Computed values

| formula | symmetry | case | method | remark | result |
|---|---|---|---|---|---|
| La3IrZn3 | C2/m | - | DFT (r2SCAN) | - | CIELAB lightness L* 79; a* coordinate in CIELAB color space 1; CIELAB yellow-blue coordinate b* 3; chroma in the CIE L*a*b* colour space 3 |
| CsH5O12P3Re | No. 2 | - | hybrid DFT (HSE06) | - | calculated smallest direct gap 3.34 eV |
| a-Ge0.4Te0.35S0.25 | - | - | r2SCAN with HSE06's shift | a learned potential made the glass | index of refraction (n) for 1550 nm light 3.663 |
| Ag(110) contact on GaAs(110) with As replaced by Se at the interface | - | 2.2×10¹⁴ cm⁻² | hybrid DFT (HSE06) | a lone dopant may differ; an idealized interface; the same calculation in r2SCAN failed its lab check on Si and Ge | n-SBH shift relative to the undoped interface -0.02 eV |
| CoIn2Se4 | No. 121 | - | hybrid DFT (HSE06) | - | calculated bandgap 1.99 eV |
| Sn2Se3 (tin sesquiselenide) | No. 164 | - | DFT (r2SCAN) | - | plasma frequency 2.6 eV; square root of the mean-square Fermi velocity 0.47 ×10⁶ m/s; electron–phonon coupling-weighted log-average phonon energy ħω_log 8.1 meV; coupling-weighted RMS phonon energy 10 meV; Eliashberg function moment 2∫ω α²F(ω) dω 80 meV²; median phonon energy weighted by α²F(ω)/ω 8.3 meV |
| Ag2Cs2HfSSe3 | No. 1 | - | MACE-MPA-0 (machine-learned potential) | - | transverse elastic wave velocity in the polycrystal 1.504 km/s; Debye characteristic temperature from elastic data 155.8 K |
| film of Cu3Sn(001) on SrGeTeO6(11-20) | - | - | r2SCAN+rVV10 | this method failed a lab check: work of separation | W_sep 1.40 J/m^2 |
| LiV2N3 | Cmcm | - | DFT (r2SCAN) | - | theoretical density 4.12 g/cc; signed distance to the hull of all other phases (positive above) 9 meV atom⁻¹; E_coh 5.35 eV/atom; electronic density of states at the Fermi level N(E_F) 0.39 per eV per atom |
| AgAlO4Zn2 | No. 121 | - | DFT (r2SCAN) | - | rms thermal displacement of O atoms parallel to c at 298 K 0.097 Å; u_rms,⊥c(O, 298 K) 0.088 Å |
| As2Ca6Pt | No. 189 | - | r2SCAN+rVV10 | - | ρ × λ (worst axis) 130 ×10⁻¹⁶ Ω m²; degree of spin polarization of the current 16 % |
| MgPb2Sn2Te5 | No. 44 | - | DFT-PBEsol | - | min. optical phonon freq. at Γ (imag. as negative) 32.29 cm⁻¹ |